Simulation summary

LaAuOTe in Cmme; r2SCAN; conduction-band Fröhlich electron–phonon coupling constant 1.14; electron polaron binding energy 38 meV; polaron-renormalized electron effective mass 0.78 m₀; Fröhlich α (holes) 0.849; polaron binding energy Ep (holes) 28 meV; polaron-renormalised hole mass 0.39 m₀
RuMg2Er2 in I4/mmm, tetragonal, (103) facet, terminated by Mg over Er; r2SCAN; direction-averaged surface stress (tensile positive) 0.6 N/m
1L MoTe2 contacted by TiC(100); r2SCAN+rVV10 with HSE06 band edges (remark: this method failed a lab check: a barrier's change between two contacts, against spectra); n-SBH 0.578 eV; p-SBH 0.798 eV
MoTi2C3 in Pnma, orthorhombic; r2SCAN; volume per atom 10 Å³ per atom
WTe2/In2Se3-oct bilayer; r2SCAN+rVV10 with HSE06 band edges (remark: unreliable, as it has next to no gap); electron barrier from the bottom layer into the top layer 1.05 eV
Au2SrS2 in I4_1/amd, tetragonal; r2SCAN+rVV10 shifted to the HSE06 gap; computed absorption onset relative to the band gap 0.04 eV; direct-transition absorption onset at α = 10 × 10⁴ cm⁻¹ 2.89 eV; α at 589 nm (direct transitions only) 0.00 per μm; ideal solar cell efficiency for a 0.5 μm thick absorber with direct absorption only 13.1 %
C-type yttrium oxide, Si substitutional on Y paired with a Si substitutional on Y; r2SCAN (remark: the host may rearrange around Si_Y–Si_Y(+4)); ε(4+/3+) − Ev -0.28 eV
GaMg3Ba2Ge4 in P-4m2, tetragonal; r2SCAN; bulk modulus B 49 GPa
LiBi2TaS6 in R3; r2SCAN; Li-site Vzz 0.045 ×10²¹ V/m²; (Vxx − Vyy)/Vzz at the Li site 0.00; magnitude of e²qQ/h at the Li site 0.044 MHz; highest Li NQR frequency 0.022 MHz; Ta-site Vzz 5.79 ×10²¹ V/m²; (Vxx − Vyy)/Vzz at the Ta site 0.00
AlInMgTe4 in I-4, tetragonal; PBEsol; wavenumber of the lowest-lying optical phonon at the Brillouin zone centre (negative if imaginary) 50.75 cm⁻¹; relative permittivity εr (electronic contribution, averaged over directions) 8.094; long-wavelength index of refraction (isotropic average) 2.845
Ti4ScN5 in C2/m, monoclinic; r2SCAN; relative spread of the superconducting gap over the Fermi surface (r2SCAN, with any SOC correction) 51 %; defect-free London length λL calculated with r2SCAN, including the spin-orbit correction if any 47 nm; intrinsic coherence length ξ0 (r²SCAN, SOC-corrected where applicable) 79 nm; r2SCAN λ⟨ω²⟩ with spin-orbit correction where applied 1057 meV²; Allen-Dynes logarithmic average frequency ωln (r2SCAN, any SOC correction included) 33.4 meV
Bi2Ca2O7 in Imma, orthorhombic; r2SCAN; mean Bader charge on calcium atoms 1.65 e; mean Bader charge on bismuth atoms 2.63 e; mean Bader charge on oxygen atoms -1.22 e
BiITe/GaS bilayer; r2SCAN+rVV10; E_bind 11.69 meV/Å^2; d_interlayer 3.607 Å; interface dipole (ID) 0.028 eV
Li2RbSb in R-3m, rhombohedral; MACE-MPA-0+D3(BJ) (machine-learned potential); volume per atom 28 Å³ per atom
Al2ZnCu3 in P4/mmm, tetragonal; MACE-MPA-0 (machine-learned potential); volume per atom 13 Å³ per atom
Fe10Sr10O29 in Pmmm, orthorhombic; r2SCAN+U; Sr 4d contribution to N(EF) in states per eV per Sr atom 0.002; Fe 3d contribution to N(EF) in states per eV per Fe atom 0.13; O 2p contribution to N(EF) in states per eV per O atom 0.12
langasite-type NbAl3Ca3Si2O14, B substitutional on Si, in the growth that favours it most; r2SCAN with HSE06 band edges; formation energy (charge +2, Fermi level at VBM) -0.41 eV; formation energy (charge +1, Fermi level at VBM) 0.37 eV; formation energy (charge 0, Fermi level at VBM) 1.45 eV; formation energy (charge -1, Fermi level at VBM) 3.38 eV
ZnK5O2Te in P4/mmm, tetragonal; r2SCAN+rVV10; m(O) 0.04 Bohr magnetons
Sn4CuIr3La2 in P-4m2, tetragonal; r2SCAN; density of states at the Fermi energy including spin-orbit interaction 0.61 per eV per atom
magnesium germanium nitride (MgGeN2) in I-42d, tetragonal, Al substitutional on Ge; r2SCAN with HSE06 band edges (remark: further charges may be stable); zero-phonon line energy E_ZPL for capture of an electron by the defect with charge 0 3.14 eV; Franck-Condon shift dFC for capture of an electron by a center of charge 0 0.59 eV; mean energy of the phonons coupled to electron capture by a center of charge 0 68 meV; Huang–Rhys factor (lower bound) for electron capture in the 0 charge state 8.8; classical ΔEb for nonradiative electron capture at charge 0 2.71 eV; PL peak position for radiative electron capture by the 0 charge state 2.54 eV
ZnHo2S4 in Pnma, orthorhombic, (001) facet, terminated by Zn over half a layer of S, S and 4 Ho, from the bulk band edges; HSE06 (remark: 4f levels left out); valence band maximum below the vacuum level 6.7 eV
Ta2TiS6 in C2/m, monoclinic; r2SCAN+rVV10; stiffness matrix element C11 54.5 GPa; stiffness matrix element C12 21.0 GPa; stiffness matrix element C13 49.8 GPa; stiffness matrix element C22 173 GPa; stiffness matrix element C23 25.4 GPa; stiffness matrix element C33 81.8 GPa
cubic CuSrO3; r2SCAN; volume per atom 11 Å³ per atom
Na2DyBiSe4 in P2/m; r2SCAN+rVV10 shifted to the HSE06 gap; refractive index n (λ → ∞) 2.74; ε∞ 7.51; n(589 nm) 3.05; birefringence Δn at long wavelengths 0.210; birefringence at 589 nm 0.329; direct-transition absorption onset at α = 1 × 10⁴ cm⁻¹ 2.68 eV
RuRa3NaO6 in R-3c, rhombohedral; r2SCAN; E_above_hull 0.0 meV/atom; cohesive energy per atom 4.85 eV atom⁻¹; density 7.92 g/cm3; heat of formation with spin-orbit effects included -2.236 eV atom⁻¹
Ti3PdAu in I4mm; r2SCAN; mean Bader charge on titanium atoms 0.72 e; mean Bader charge on palladium atoms -1.03 e; mean Bader charge on gold atoms -1.12 e
IrTiSc in Pnma, orthorhombic; r2SCAN; density of states at the Fermi energy including spin-orbit interaction 0.86 per eV per atom; cohesive energy Ec including the spin-orbit interaction 5.87 eV atom⁻¹
L12 ScPt3 in Pm-3m, on the r2SCAN structure; RPA; cohesive energy (Ec) 6.26 eV atom⁻¹
Ni6TiGe in P4/mmm, tetragonal, neutral Ni monovacancy (next to 4 Ge and 8 Ni), 32-atom cell, from the pure elements; LDA (remark: doubtful: it includes the strain energy of another functional's geometry); defect formation enthalpy ΔHf 1.4 eV
Sc3SBr4Cl3 in P3m1, trigonal; r2SCAN+rVV10; volume per atom 27 Å³ per atom
Sb2SiTe4 in R-3m, rhombohedral; r2SCAN with spin–orbit coupling (remark: The undoped crystal's own electrons and holes change the coefficient by 10 μV/K or more up to 10¹⁸ per cm³ at 300 K, up to 10¹⁹ at 600 K and up to 10²⁰ at 900 K, and the second set's often at heavier doping and lower temperature too. Those values hang on the gap, and on giving electrons and holes the same relaxation time. r2SCAN usually makes a gap too narrow. HSE06 gives these bands a gap of 0.13 eV); intrinsic charge-carrier density (ni, 300 K) 1.1e+18 per cm³; intrinsic charge-carrier density (ni, 600 K) 1.3e+19 per cm³; intrinsic charge-carrier density (ni, 900 K) 4.6e+19 per cm³
Fe2AlGe in P4/mmm, (001) surface, ending in AlGe over 2 Fe; r2SCAN; electron work function 4.1 eV